Simulation summary

[r2SCAN's bands fitted to HSE06's (with spin-orbit coupling)] Ga4Se3 (space group Pnnm): Eg of the adopted band structure in HSE06 with spin-orbit interaction = 1.09 eV
[r2SCAN's bands fitted to HSE06's (with spin-orbit coupling)] CdAs2 (space group Pna2_1), temperature: 900, bands: hse06, carriers: electrons, doping: 19: Eg of the adopted band structure in HSE06 with spin-orbit interaction = 1.60 eV
[r2SCAN's bands fitted to HSE06's (with spin-orbit coupling)] 1T-SnSe2 (space group P-3m1), temperature: 600, bands: hse06, carriers: electrons, doping: 19: Eg of the adopted band structure in HSE06 with spin-orbit interaction = 1.07 eV
[r2SCAN's bands fitted to HSE06's (with spin-orbit coupling)] Zn3CuLuCaAs4 (space group P3m1), temperature: 900, bands: hse06, carriers: electrons, doping: 19: Eg of the adopted band structure in HSE06 with spin-orbit interaction = 0.61 eV
[r2SCAN's bands fitted to HSE06's (with spin-orbit coupling)] Ga3LaBaO7 (space group Cmm2): Eg of the adopted band structure in HSE06 with spin-orbit interaction = 5.10 eV
[r2SCAN's bands fitted to HSE06's (with spin-orbit coupling)] Zn2HgSe3 (space group Cc): Eg of the adopted band structure in HSE06 with spin-orbit interaction = 1.27 eV
[r2SCAN's bands fitted to HSE06's (with spin-orbit coupling)] α-GeSe (space group Pnma), temperature: 600, bands: hse06, carriers: electrons, doping: 19: Eg of the adopted band structure in HSE06 with spin-orbit interaction = 1.34 eV
[r2SCAN's bands fitted to HSE06's (with spin-orbit coupling)] RhTiLiSi (space group F-43m), temperature: 900, bands: hse06, carriers: holes, doping: 19: Eg of the adopted band structure in HSE06 with spin-orbit interaction = 1.81 eV
[r2SCAN's bands fitted to HSE06's (with spin-orbit coupling)] Zn2Hg2Te3Se (space group C2): Eg of the adopted band structure in HSE06 with spin-orbit interaction = 0.74 eV